Simulation summary

According to PET-OMat-S (machine-learned potential), L12 TiPt3 (+2% strain along [111], no Poisson relaxation) has an energy relative to the unstrained structure of 7.290 meV/atom and a stress along the uniaxial loading direction (positive for tension) of 7.360 GPa.

At the r2SCAN level, A15 V3Au (No. 223) (+1.5% (111) biaxial strain, out-of-plane dimension fixed) (remark: doubtful) shows an energy relative to the unstrained structure of 8.386 meV/atom.

At the PBEsol level, wurtzite BeO (under uniaxial strain of +3.6% in the [1-100] direction) shows an energy relative to the unstrained structure of 10.09 meV/atom and a stress along the uniaxial loading direction (positive for tension) of 13.47 GPa.

According to PET-OMAD-S+D3(BJ) (machine-learned potential), NiAs-type MgSe (No. 194) (+1.5% (0001) biaxial strain, out-of-plane dimension fixed) has an energy relative to the unstrained structure of 4.325 meV/atom and a mean in-plane normal stress in the tension-positive convention of 2.301 GPa.

At the SOGGA level, ordered Ga0.5Al0.5P (No. 166) ((0001) plane strained biaxially by +3%) shows an energy relative to the unstrained structure of 19.13 meV/atom and a mean in-plane normal stress in the tension-positive convention of 4.855 GPa.

At the MACE-MPA-0 (machine-learned potential) level, YFeIrSi2 (No. 119) ((001) plane strained biaxially by +1%) shows an energy relative to the unstrained structure of 2.633 meV/atom and a mean in-plane normal stress in the tension-positive convention of 2.596 GPa.

At the PBEsol level, BaRh3Zn2 (No. 191) ((0001) plane strained biaxially by -1.2%) shows an energy relative to the unstrained structure of 3.852 meV/atom and a mean in-plane normal stress in the tension-positive convention of -2.658 GPa.

According to PBEsol, Hf2ZrTiO8 (Cmm2) (-2.4% biaxial strain in the (001) plane) has an energy relative to the unstrained structure of 16.27 meV/atom and a mean in-plane normal stress in the tension-positive convention of -9.291 GPa.

At the PBEsol level, CsRbH4N2 (No. 6) ((001) plane strained biaxially by -3%) shows an energy relative to the unstrained structure of 2.379 meV/atom and a mean in-plane normal stress in the tension-positive convention of -0.843 GPa.

According to PBEsol, ordered Cd0.5Zn0.5S (No. 160) (-2.4% strain along [0001], no Poisson relaxation) has an energy relative to the unstrained structure of 5.456 meV/atom and a stress along the uniaxial loading direction (positive for tension) of -3.042 GPa.

According to MEAM (force field), MnFeCo2Ni4 (No. 25) (-4.5% (001) biaxial strain, out-of-plane dimension fixed) has an energy relative to the unstrained structure of 70.38 meV/atom and a mean in-plane normal stress in the tension-positive convention of -24.95 GPa.

At the Stillinger-Weber (force field) level, ordered Zn0.5Hg0.5Se (No. 8) (under uniaxial strain of +1% in the [001] direction) shows an energy relative to the unstrained structure of 0.466 meV/atom and a stress along the uniaxial loading direction (positive for tension) of 0.597 GPa.

According to rVV10, TiSnPtS6 (No. 156) (applied [1-100]–[11-20] shear of +3.6%) (remark: doubtful: the cells may differ in a second way, such as a distortion that only some of them made, so their differences needn't come from the stated change) has an energy relative to the unstrained structure of 4.050 meV/atom.

At the PET-OMat-S (machine-learned potential) level, BaRhSO6 (No. 149) (applied [0001]–[11-20] shear of +0.75%) shows an energy relative to the unstrained structure of 0.051 meV/atom and a shear component of the stress tensor of 0.204 GPa.

According to PET-OMat-S (machine-learned potential), wolframite InTaO4 (P2/c) (+0.5% biaxial strain in the (001) plane) has an energy relative to the unstrained structure of 0.509 meV/atom and a mean in-plane normal stress in the tension-positive convention of 1.298 GPa.

According to rigid-ion Morse (force field), 2H-CuAlO2 (No. 194) (applied [1-100]–[0001] shear of +4.5%) has an energy relative to the unstrained structure of -1.763 meV/atom and a shear component of the stress tensor of -1.209 GPa.

At the MACE-MPA-0 (machine-learned potential) level, alpha-B (No. 166) (under uniaxial strain of +0.75% in the [11-20] direction) shows an energy relative to the unstrained structure of 0.318 meV/atom and a stress along the uniaxial loading direction (positive for tension) of 1.877 GPa.

According to r2SCAN+D3(BJ), WSTe (No. 164) ((0001) plane strained biaxially by +2.4%) has an energy relative to the unstrained structure of 16.12 meV/atom and a mean in-plane normal stress in the tension-positive convention of 4.882 GPa.

At the PET-OMat-S (machine-learned potential) level, ordered Sn0.8Ge0.2Te (No. 79) (applied [100]–[001] shear of +1.12%) shows an energy relative to the unstrained structure of -1.199 meV/atom and a shear component of the stress tensor of -0.122 GPa.

According to BEEF-vdW, zinc-blende GaN (applied [110]–[001] shear of +2.4%) has an energy relative to the unstrained structure of 3.138 meV/atom and a shear component of the stress tensor of 3.533 GPa.

At the r2SCAN level, Ra2LaSbO6 (No. 148) (under uniaxial strain of +1.5% in the [11-20] direction) (remark: doubtful: the reference from which the result counts may be unsound) shows an energy relative to the unstrained structure of 1.198 meV/atom.

At the Stillinger-Weber (force field) level, CdHgSSe (No. 46) ((001) plane strained biaxially by +3%) shows an energy relative to the unstrained structure of 12.41 meV/atom and a mean in-plane normal stress in the tension-positive convention of 2.422 GPa.

At the MACE-MPA-0 (machine-learned potential) level, Sc2AlN3 (I4/mmm) (-1% biaxial strain in the (001) plane) shows an energy relative to the unstrained structure of 2.383 meV/atom and a mean in-plane normal stress in the tension-positive convention of -3.664 GPa.

At the SevenNet-l3i5+D3(BJ) (machine-learned potential) level, BaCaPb (Pnma) (-0.5% biaxial strain in the (100) plane) shows an energy relative to the unstrained structure of 0.239 meV/atom and a mean in-plane normal stress in the tension-positive convention of -0.207 GPa.

According to PBEsol, AlNbO4 (P21212) (-1% biaxial strain in the (100) plane) has an energy relative to the unstrained structure of 2.328 meV/atom and a mean in-plane normal stress in the tension-positive convention of -3.446 GPa.

According to Tersoff (force field), GeSi3 (Cc) (+3% uniaxial strain along [100]) has an energy relative to the unstrained structure of 5.857 meV/atom and a stress along the uniaxial loading direction (positive for tension) of 3.341 GPa.

According to PBEsol, LiScPb2O6 (No. 146) (under uniaxial strain of +1.6% in the [11-20] direction) has an energy relative to the unstrained structure of 1.404 meV/atom and a stress along the uniaxial loading direction (positive for tension) of 2.260 GPa.

According to r2SCAN+D3(BJ), C2H12Ga2N2 (No. 14) (applied [001]–[010] shear of +1.5%) has an energy relative to the unstrained structure of 0.109 meV/atom and a shear component of the stress tensor of 0.132 GPa.

At the WC level, ordered Mg0.75Hg0.25Te (No. 215) (under uniaxial strain of +3% in the [001] direction) shows an energy relative to the unstrained structure of 1.989 meV/atom and a stress along the uniaxial loading direction (positive for tension) of 0.666 GPa.

According to LDA, MgZnCuInS4 (No. 82) (applied [001]–[110] shear of +4.5%) has an energy relative to the unstrained structure of 5.049 meV/atom and a shear component of the stress tensor of 1.753 GPa.

According to Vashishta (force field), 6H-SiC (P63mc) (+3% biaxial strain in the (11-20) plane) has an energy relative to the unstrained structure of 24.54 meV/atom and a mean in-plane normal stress in the tension-positive convention of 12.04 GPa.

According to PET-OMat-S (machine-learned potential), ZnS (No. 186) ((0001) plane strained biaxially by +1%) has an energy relative to the unstrained structure of 1.837 meV/atom and a mean in-plane normal stress in the tension-positive convention of 1.439 GPa.